nickel gallium telluride (NiGaTe2) (space group P3m1) | PET-MAD, harmonic, on a structure that the potential relaxed and DFT didn't | ratio of the lowest phonon gap's upper edge to its lower (1 if there is no gap) by a learned potential 1.27 | zero-point energy by a learned potential 24.7 meV per atom